Simulation summary

Bi25GaO39 in P1, Cl on O's site, site 1a at 0.16 1.0 0.71 by r²SCAN with HSE06 band edges -> transition level above valence band (+1/-1) 2.85 eV, transition level below conduction band (+1/-1) 0.58 eV
Tl2PtNp3O12 in R-3m by r²SCAN -> electron effective mass 2.30 m_e
LuBrI2 in P2_1/m, -0.75% (010) biaxial strain by HSE06+D3(BJ) -> lowest optical phonon at the zone centre (negative if imaginary) 40.83 cm⁻¹
La0.5Bi0.5Ga0.75Sc0.25O3/CaSnO3, pseudomorphic on La0.5Bi0.5Ga0.75Sc0.25O3(001) by a dielectric-dependent hybrid + spin-orbit coupling (remark: this method failed a lab check: barrier for electrons) -> electron barrier from the first layer into the second -0.426 eV
Cu3Ag in R-3m by r²SCAN -> resistivity times mean free path along worst axis 8.61 ×10⁻¹⁶ Ω m²
La3NiIr2Zn3 in P-62m by r²SCAN -> absorption of a small sphere in water (400 to 700 nm) 14 μm²/μm³, absorption of a small sphere in water (700 to 1350 nm) 4.9 μm²/μm³
Zn2InSb2 (11-20) surface in P-3m1, 8.6 Å thick layer by HSEsol+SOC -> density of states within about 0.2 eV of the Fermi level 0.307 states/eV per atom
BaMg2Zn6 in Immm by r²SCAN -> states at the Fermi level 0.42 per eV per atom
Co4RhAl5 in P4/mmm by r²SCAN -> states at the Fermi level per eV per atom of its element (Co 3d) 0.37, states at the Fermi level per eV per atom of its element (Rh 4d) 0.15, states at the Fermi level per eV per atom of its element (Al 3p) 0.10
TiNi6Pt4ZnAl8 in P4/mmm by r²SCAN -> magnetic moment 0.00 μB/atom
TiNbSe4 in C2/m by r²SCAN+rVV10 -> states at the Fermi level per eV per atom of its element (Ti 3d) 0.74, states at the Fermi level per eV per atom of its element (Nb 4d) 1.04, states at the Fermi level per eV per atom of its element (Se 4p) 0.16
SrRhGa in P4/nmm, -0.75% (001) biaxial strain by LDA -> computed band gap 0.00 eV
BeMgCd2Te4 in P-42m, -1.6% biaxial strain in the (001) plane by r²SCAN -> strain normal to the (001) plane 1.968 %
LiNpF6 in C2/m by r²SCAN+U -> magnetisation 0.19 T
Ru4Al3Ge in Pmmm by PBEsol -> volume 13.2 Å³/atom
Mg2PdBi2 in Ibam by r²SCAN -> unscreened plasma energy of free electrons 4.19 eV, least unscreened plasma energy over polarisations 3.95 eV, lowest plasmon 1.95 eV, width of clear window above plasmon 0.00 eV, plasmonic quality −ε1/ε2 at 633 nm 0.29, sunlight absorbed by an opaque piece 44 %
MgGeTe2 in R-3m, interstitial Ge, in the growth that favours it most by r²SCAN+rVV10 with HSE06 band edges (remark: further charges may be stable) -> formation energy with Fermi level at valence band top (charge +2) 0.37 eV, formation energy with Fermi level at valence band top (charge +1) 0.99 eV, formation energy with Fermi level at valence band top (charge 0) 1.62 eV
Sr(OH)Cl in P6_3mc by r²SCAN -> largest Pockels coefficient 2.80 pm/V, largest n3r 11.7 pm/V, largest n3r over the permittivity along the field 2.12 pm/V
K2LaSb3O10 in P23 by r²SCAN+U -> computed band gap 1.74 eV
K4NaBi11Fe12O38 in F-43m by HSE06+D3 -> volume 14.3 Å³/atom
Ca4TiSiO8 in Cmmm by HSE12 (remark: doubtful: it includes the strain energy of another functional's geometry) -> energy of mixing from Ca2SiO4 and Ca2TiO4 in the I4/mmm structure -18.50 meV/atom
V6PdPt in Pm-3 by AM05 -> density of states within about 0.2 eV of the Fermi level 1.501 states/eV per atom
Fe3Ni4 in Immm by r²SCAN -> highest phonon frequency 309 cm-1, mean phonon frequency 203 cm-1, Debye temperature of the mean phonon frequency 390 K, widest phonon gap 0 cm-1, zero point energy 37.8 meV/atom, isochoric specific heat at 298 K 0.399 J/(g K)
K2RuF6 in P-3m1 by GAM -> magnetic moment 0.22 μB/atom
vacancy-ordered double perovskite Cs2TcCl6 in Fm-3m by r²SCAN+rVV10 -> mean field temperature 10 K, Curie Weiss temperature -31 K, magnon bandwidth 3.6 meV, fastest magnon speed 2.8 km/s
La6MnTe2 in P-62m by r²SCAN+rVV10 -> sizes of spin moments (with spin-orbit coupling, La) 0.22 μB, sizes of spin moments (with spin-orbit coupling, Mn) 3.97 μB, net spin moment (with spin-orbit coupling) 0.58 μB per formula unit
Pb2CdSnS4 in Cmmm by PBEsol -> formation energy -0.49 eV/atom
Ca8AgSn2 in C2/m by r²SCAN -> width of hyperbolic range 0.00 eV, mean interband ε2 from 800 to 2500 nm 26
amorphous Hf35Al23Si22Zr20 oxide by r²SCAN+rVV10 (remark: a learned potential made the glass) -> density 5.714 g/cm³, Young's modulus 119.544 GPa, mean coordination of the cations 5.421, mean bond length 1.971 Å, formation energy -3.404 eV/atom
V2Fe in Cmcm, lattice fixed to that of Ti2Fe by MACE-MPA-0 (machine-learned potential) -> lowest optical phonon at the zone centre (negative if imaginary) 115.1 cm⁻¹
Ni2PdPt5 in P1 by r²SCAN -> formation energy -0.02 eV/atom
LaPdSbO6 in P312, V_Pd, chemical potentials set by the host's decomposition products by r²SCAN with HSE06 band edges (remark: further charges may be stable) -> formation energy with Fermi level in mid gap 5.71 eV